Computed values

## MgLaAgIn intermetallic [F-43m], (110)-oriented surface, 12.9 Å film
HSE results
theoretical VBM–CBM gap: 0.00 eV